First-principles data

Gd₃Ag₄Ge₄ (gadolinium silver germanide) (No. 71) by PBE+U => magnetic moment 0.00 μB/formula unit
MnFe₂PtCo₂ intermetallic (No. 65) by GAM (remark: doubtful: the cells may differ in a second way, such as a distortion that only some of them made, so their differences needn't come from the stated change; another spin order may be lower) => magnetic moment 13.90 μB/formula unit
Si5N2S2Cl10 (P1) by r2SCAN+D4 => magnetic moment 0.00 μB/formula unit
CoNi₂ intermetallic (No. 225) by optB86b-vdW (remark: another spin order may be lower) => magnetic moment 3.11 μB/formula unit
CsHg₂Cl₂ (cesium mercury chloride) (No. 123) by r2SCAN+rVV10 => magnetic moment 0.00 μB/formula unit
Ag₂ZnIn₂S₅ (silver zinc indium sulfide) (No. 8) by r²SCAN => magnetic moment 0.00 μB/formula unit
Fe₆TeSe₅ (No. 146) by RPBE => magnetic moment 0.00 μB/formula unit
CeCu₂Si₂ (cerium copper silicide) (No. 139) by HSEsol => magnetic moment 1.02 μB/formula unit
KTlPb₂S₃ (potassium thallium lead sulfide) (No. 6) by r²SCAN => magnetic moment 0.00 μB/formula unit
B2 ScIr (No. 221) by BLYP => magnetic moment 0.00 μB/formula unit
InSn₃GeTe₅ (No. 160) by r2SCAN+rVV10 => magnetic moment 0.00 μB/formula unit
LiEu₂Zn intermetallic (No. 123) by r2SCAN+rVV10 => magnetic moment 0.00 μB/formula unit
Ca₂₀Ge₉Si₃O₄₄ (No. 1) by HSE06 => magnetic moment 0.00 μB/formula unit
Sr2ZrTiO6 (I4/m) by PBE => magnetic moment 0.00 μB/formula unit
CsMg₆Al₅Te₁₄ (cesium magnesium aluminum telluride) (No. 1) by r2SCANh => magnetic moment 0.00 μB/formula unit
Cd₂MnSeTe₂ (No. 44) by PBEsol (remark: another spin order may be lower) => magnetic moment 5.00 μB/formula unit
Cs₂TlCuF₆ (cesium thallium copper fluoride) (No. 225) by PBE => magnetic moment 0.00 μB/formula unit
thortveitite-type Lu₂Si₂O₇ by PBE0 => magnetic moment 0.00 μB/formula unit
Ag6SiO4(SO4) (I41/amd) by r2SCANh => magnetic moment 0.00 μB/formula unit
CaZnCr4S8 (F-43m) by PBEsol (remark: another spin order may be lower) => magnetic moment 12.00 μB/formula unit
LiCrO₂ (lithium chromium oxide) (No. 12) by LDA => magnetic moment 0.00 μB/formula unit
Ru₃OsSi₂ (ruthenium osmium silicide) (No. 123) by r²SCAN => magnetic moment 0.00 μB/formula unit
HfCoNi2 (P4/mmm) by r²SCAN => magnetic moment 0.8 μB/formula unit
Rb₂RuI₆ (rubidium ruthenium iodide) (No. 225) by r2SCAN+rVV10 (remark: another spin order may be lower) => magnetic moment 2.00 μB/formula unit